DFT results

## hexagonal TaU$_{2}$ (P6/mmm)
DFT-PBEsol results
unit cell volume (3 atoms): 55.82 Å³

## Ba3Mg2Hf3Sb10 (Amm2)
PET-OMat-S (machine-learned potential) results
unit-cell volume: 1014 Å³
number of formula units Z: 2

## ScSbNi2O6 (R3)
HISS results
remark: not the ground state
conventional cell volume (hexagonal axes): 320.3 Å³
number of atoms in the cell: 30

## rhombohedral In$_{4}$K$_{4}$O$_{24}$Ta$_{5}$W$_{3}$ (R3m)
DFT-r2SCAN results
cell volume (hexagonal axes): 1764 Å³
number of formula units Z: 3
volume per atom: 14.70 Å³

## orthorhombic AlGaLi (Cmmm)
DFT-r2SCAN results
unit-cell volume (Z = 4): 188.5 Å³

## Mg2RuH6 (Fm-3m)
DFT (LDA) results
unit cell volume (36 atoms): 276.6 Å³

## orthorhombic ordered In$_{0.8}$Ga$_{0.2}$P$_{0.2}$As$_{0.8}$ (Imm2)
SevenNet-0 (machine-learned potential) results
conventional cell volume (20 atoms): 551.9 Å³
volume per atom: 27.59 Å³

## triclinic H$_{3}$LiO$_{5}$S (P1)
DFT-r2SCAN results
volume of the conventional unit cell (10 atoms): 103.2 Å³

## alpha-quartz SiO2 (P3221)
non-SCC DFTB (tight binding) results
unit cell volume: 110.7 Å³
number of formula units Z: 3

## rhombohedral AsLaPtSr (R3m)
r2SCAN+rVV10 results
unit cell volume (hexagonal axes, Z = 3): 347.2 Å³

## CaTa4O11 (P6322)
SCAN results
cell volume (32 atoms): 408.3 Å³
volume per atom: 12.76 Å³

## rhombohedral Al$_{3}$Hf$_{2}$Mo (R-3m)
AM05 results
unit cell volume (hexagonal axes): 308.9 Å³
number of formula units Z: 3

## Zn4SeSTe2 (C2)
PET-OMat-S (machine-learned potential) results
volume of the conventional unit cell (16 atoms): 407.4 Å³

## HfAu2 (I4/mmm)
DFT-PBEsol results
unit cell volume (6 atoms): 107.8 Å³
volume per atom: 17.96 Å³

## tetragonal barium pernitride (P4$_{2}$/mnm)
DFT-r2SCAN results
unit-cell volume: 120.1 Å³
number of formula units Z: 2

## monoclinic ordered In$_{0.5}$Ga$_{0.5}$As$_{0.75}$Sb$_{0.25}$ (Pm)
PET-MAD-S 1.6 (machine-learned potential) results
unit cell volume: 216.3 Å³
number of atoms in the cell: 8
volume per atom: 27.04 Å³

## C20H28O4 (P-1)
r2SCAN+D3(BJ) results
cell volume V: 424.9 Å³
number of atoms in the cell: 52

## L21 Ag$_{2}$InSc
SCAN results
volume of the conventional unit cell (16 atoms): 302.7 Å³

## trigonal PbSe$_{3}$SnZn (P3m1)
DFT-r2SCAN results
volume of the unit cell: 194.4 Å³
number of formula units Z: 1

## orthorhombic N$_{2}$O$_{3}$Ti$_{3}$ (Cmcm)
PET-OMAD-S (machine-learned potential) results
cell volume (32 atoms): 360.4 Å³
volume per atom: 11.26 Å³

## tetragonal CPb$_{2}$Sc$_{4}$ (I4/mmm)
PET-OMat-S (machine-learned potential) results
unit cell volume (Z = 2): 306.7 Å³

## trigonal Ga$_{2}$Rh$_{2}$Sn (P-3m1)
DFT-PBEsol results
volume of the unit cell: 84.08 Å³
number of formula units Z: 1

## cubic In$_{2}$Rh (Fm-3m)
AM05 results
volume of the unit cell: 248.5 Å³
number of atoms in the cell: 12
volume per atom: 20.70 Å³

## Ba2HfVS6 (P-3m1)
DFT-PBEsol results
unit-cell volume (10 atoms): 225.3 Å³